Simulation summary

GeSi (P-6m2), at 300 K; r2SCAN; κ_L 82 W/mK; κ_L (isotopically pure) 98 W/mK; lattice thermal conductivity at a grain size of 100 nm 20 W/mK; lattice contribution to the thermal diffusivity 49 mm²/s; constant-volume heat capacity 1.67 MJ/(m³ K); heat-capacity-weighted anharmonic linewidth (% of frequency) 0.35
β-MgCl2, at T = 300 K; r²SCAN+rVV10; κ_L 7.5 W/mK; κ_L (isotopically pure) 7.7 W/mK; lattice thermal conductivity at a grain size of 100 nm 5.8 W/mK; lattice contribution to the thermal diffusivity 4.4 mm²/s; constant-volume heat capacity 1.71 MJ/(m³ K); heat-capacity-weighted anharmonic linewidth (% of frequency) 2.1
wurtzite BeTe (P63mc, #186), at T = 600 K; r2SCAN; κ_L 29 W/mK; κ_L (isotopically pure) 38 W/mK; lattice thermal conductivity at a grain size of 100 nm 16 W/mK; lattice contribution to the thermal diffusivity 17 mm²/s; constant-volume heat capacity 1.74 MJ/(m³ K); heat-capacity-weighted anharmonic linewidth (% of frequency) 0.81
norbergite-type Fe3BO6, at T = 300 K; r²SCAN+U; κ_L 6.9 W/mK; κ_L (isotopically pure) 7.0 W/mK; lattice thermal conductivity at a grain size of 100 nm 4.7 W/mK; lattice contribution to the thermal diffusivity 2.3 mm²/s; constant-volume heat capacity 2.96 MJ/(m³ K); heat-capacity-weighted anharmonic linewidth (% of frequency) 1.7
MgRuO4 (Pnc2), at 300 K; r2SCAN; κ_L along a 7.3 W/mK; b-axis lattice thermal conductivity 9.2 W/mK; lattice part of the thermal conductivity along c 12 W/mK
Li2ZnGeO4 (Pmn21, #31), at T = 300 K; r2SCAN; κ_L 17 W/mK; κ_L (isotopically pure) 18 W/mK; lattice thermal conductivity at a grain size of 100 nm 9.3 W/mK; lattice contribution to the thermal diffusivity 6.2 mm²/s; constant-volume heat capacity 2.80 MJ/(m³ K); heat-capacity-weighted anharmonic linewidth (% of frequency) 0.95
Ca2Mn3O8 (C2/m, #12), at T = 300 K; r²SCAN+U; κ_L along a 13 W/mK; b-axis lattice thermal conductivity 19 W/mK; lattice part of the thermal conductivity along c 21 W/mK
α-Fe2O3 (R-3c), at 600 K; r²SCAN+U; κ_L 6.7 W/mK; κ_L (isotopically pure) 6.7 W/mK; lattice thermal conductivity at a grain size of 100 nm 4.9 W/mK; lattice contribution to the thermal diffusivity 1.8 mm²/s; constant-volume heat capacity 3.80 MJ/(m³ K); heat-capacity-weighted anharmonic linewidth (% of frequency) 4.2
TlRaIO6 (P312, #149), at T = 300 K; r2SCAN; κ_L along a 1.9 W/mK; b-axis lattice thermal conductivity 1.9 W/mK; lattice part of the thermal conductivity along c 1.6 W/mK
Ag6TaVS8 (P-4m2), at 300 K; r²SCAN+rVV10; κ_L 1.3 W/mK; κ_L (isotopically pure) 1.3 W/mK; lattice thermal conductivity at a grain size of 100 nm 0.84 W/mK; lattice contribution to the thermal diffusivity 0.89 mm²/s; constant-volume heat capacity 1.42 MJ/(m³ K); heat-capacity-weighted anharmonic linewidth (% of frequency) 5.6
MgNi2O4 (I41/a, #88), at T = 300 K; r²SCAN+U; κ_L along a 22 W/mK; b-axis lattice thermal conductivity 22 W/mK; lattice part of the thermal conductivity along c 24 W/mK
epsilon-Bi2O3, at T = 300 K; r2SCAN; κ_L 1.7 W/mK; κ_L (isotopically pure) 1.7 W/mK; lattice thermal conductivity at a grain size of 100 nm 1.4 W/mK; lattice contribution to the thermal diffusivity 0.91 mm²/s; constant-volume heat capacity 1.90 MJ/(m³ K); heat-capacity-weighted anharmonic linewidth (% of frequency) 4.4
CuNiFe4O8 (C2/m), at 600 K; r²SCAN+U; κ_L along a 8.2 W/mK; b-axis lattice thermal conductivity 10 W/mK; lattice part of the thermal conductivity along c 9.4 W/mK
Sr4GaRuO8 (Cmmm, #65), at T = 600 K; r2SCAN; κ_L along a 2.6 W/mK; b-axis lattice thermal conductivity 2.2 W/mK; lattice part of the thermal conductivity along c 2.6 W/mK
LiPr2OsO6 (P21/c, #14), at T = 300 K; r2SCAN; κ_L along a 3.8 W/mK; b-axis lattice thermal conductivity 2.8 W/mK; lattice part of the thermal conductivity along c 4.1 W/mK
SrCoOSe (P63mc), at 600 K; r2SCAN; κ_L 3.5 W/mK; κ_L (isotopically pure) 3.5 W/mK; lattice thermal conductivity at a grain size of 100 nm 2.8 W/mK; lattice contribution to the thermal diffusivity 1.7 mm²/s; constant-volume heat capacity 2.01 MJ/(m³ K); heat-capacity-weighted anharmonic linewidth (% of frequency) 2.7